Ba4SnP4 (space group P-43n) / r2SCAN+rVV10 / shear elastic modulus 21 GPa / Young's modulus (Y) 55 GPa
orthorhombic Th2Si3 (space group Imm2, No. 44) / DFT (r2SCAN) / shear elastic modulus 46 GPa / Young's modulus (Y) 118 GPa
orthorhombic InCuTeS (space group I2_12_12_1, No. 24) / r2SCAN+rVV10 / shear elastic modulus 23 GPa / Young's modulus (Y) 61 GPa
cubic CuFe3Ti4 (space group Im-3m, No. 229), no spin / DFT (r2SCAN) / shear elastic modulus 85.3 GPa / Young's modulus (Y) 223 GPa
orthorhombic Hg2CuTe3 (space group Imm2, No. 44) / r2SCAN+rVV10 / shear elastic modulus 12 GPa / Young's modulus (Y) 34 GPa
hexagonal AlAu2Ca (space group P6_3/mmc, No. 194) / DFT (r2SCAN) / shear elastic modulus 35.8 GPa / Young's modulus (Y) 91.0 GPa / ν 0.27 / ρ 9.22 g/cm^3 / bulk modulus B 58.2 GPa / universal elastic anisotropy index 0.67
Sr2AgGe3 (space group Fmmm) / DFT (r2SCAN) / shear elastic modulus 38.9 GPa / Young's modulus (Y) 94.2 GPa / ν 0.21 / ρ 5.49 g/cm^3 / bulk modulus B 51.8 GPa / universal elastic anisotropy index 0.50
tetragonal Rh9W2Ti (space group P4/mmm, No. 123) / DFT (r2SCAN) / shear elastic modulus 168 GPa / Young's modulus (Y) 423 GPa / ν 0.25 / ρ 13.2 g/cm^3 / bulk modulus B 287 GPa / universal elastic anisotropy index 0.28
Ta4CS5 (space group C2/m) / DFT (r2SCAN) / shear elastic modulus 66.2 GPa / Young's modulus (Y) 161 GPa / ν 0.22 / ρ 8.63 g/cm^3 / bulk modulus B 91.9 GPa / universal elastic anisotropy index 0.45
monoclinic AgV2P3O11 (space group C2/c, No. 15) / r2SCAN+U / shear elastic modulus 50.3 GPa / Young's modulus (Y) 130 GPa / ν 0.30 / ρ 4.01 g/cm^3 / bulk modulus B 105 GPa / universal elastic anisotropy index 0.72
orthorhombic Sc2SiSe (space group Cmcm, No. 63) / DFT (r2SCAN) / shear elastic modulus 63 GPa / Young's modulus (Y) 153 GPa
rhombohedral Al3PtLi2O6 (space group R-3m, No. 166) / DFT (r2SCAN) / shear elastic modulus 115 GPa / Young's modulus (Y) 284 GPa
orthorhombic Al3Au2NiZr2Hf (space group Amm2, No. 38) / DFT (r2SCAN) / shear elastic modulus 71.8 GPa / Young's modulus (Y) 186 GPa / ν 0.29 / ρ 9.42 g/cm^3 / bulk modulus B 149 GPa / universal elastic anisotropy index 0.71
tetragonal VFe3Se4 (space group P-4, No. 81) / DFT (r2SCAN) / shear elastic modulus 17.9 GPa / Young's modulus (Y) 46.0 GPa / ν 0.28 / ρ 5.08 g/cm^3 / bulk modulus B 35.0 GPa / universal elastic anisotropy index 0.52
monoclinic VMnTe4 (space group P2/m, No. 10) / r2SCAN+rVV10 / shear elastic modulus 17.0 GPa / Young's modulus (Y) 44.1 GPa / ν 0.30 / ρ 6.50 g/cm^3 / bulk modulus B 34.0 GPa / universal elastic anisotropy index 1.6
Hf2TaC2 (space group C2/c) / DFT (r2SCAN) / shear elastic modulus 138 GPa / Young's modulus (Y) 339 GPa